DFT results

r²SCAN run on ThAgAsO (P4/mmm) finished: net moment per formula unit = 0.00 μB